{"compound": "Co4Ni", "space_group": "Immm, no. 71", "method": "MS-B86bl", "net magnetization [Bohr magnetons per atom]": 1.55}
{"compound": "InIrO4", "space_group": "P2/c, no. 13", "method": "r²SCAN", "net magnetization [Bohr magnetons per atom]": 0.00}